* CaMg2In3 (space group P63/mmc): r2SCAN interband ε2 (3 eV) 7.6, interband ε2 (5 eV) 2.6
* ZrFe4P2 (space group P42/mnm): r2SCAN rms displacement at 298 K (Zr, c) 0.079 Å, rms displacement at 298 K (Zr, perpendicular to c) 0.079 Å, rms displacement at 298 K (Fe, c) 0.091 Å, rms displacement at 298 K (Fe, perpendicular to c) 0.082 Å, rms displacement at 298 K (P, c) 0.075 Å, rms displacement at 298 K (P, perpendicular to c) 0.091 Å
* C5H6Br2S5 (space group P-1): r2SCAN+rVV10 elastic constant (C44) 8.4 GPa, elastic constant (C55) 4.0 GPa, elastic constant (C66) 2.8 GPa, elastic constant (C14) 2.8 GPa, elastic constant (C15) 2.4 GPa, elastic constant (C16) 0.2 GPa
* La2Ir12P7 (space group P-6): r2SCAN plasma frequency 1.85 eV, rms Fermi velocity 1.92 ×10⁵ m/s, resistivity times mean free path 32.4 ×10⁻¹⁶ Ω m², lowest plasma frequency 1.73 eV, highest plasma frequency 2.07 eV, resistivity times mean free path along best axis 25.3 ×10⁻¹⁶ Ω m²
* PdCu2Zn3 (space group P4/mmm): r2SCAN width of hyperbolic range 0.00 eV, mean interband ε2 from 800 to 2500 nm 26
* InCrSn2Cl8 (space group P-1): HSE06 theoretical band gap 2.67 eV
* K2(OH)Br (space group P21/m), holes: HSE06 with spin–orbit coupling Seebeck coefficient at 300 K (doping 1e+18 per cm³) 633 μV/K, Seebeck coefficient at 300 K (doping 1e+19 per cm³) 435 μV/K, Seebeck coefficient at 300 K (doping 1e+20 per cm³) 245 μV/K
* trirutile Ta2VO6(110): r2SCAN surface energy 1.15 J/m2